First-principles data

r2SCAN run on ZrNb₂C₂ (Immm, No. 71) finished: surface formation energy of the most favourable termination of the easiest face at the C-rich extreme = 2.15 J m⁻², Φ (lowest-energy face, lowest-energy termination, C-rich limit) = 3.81 eV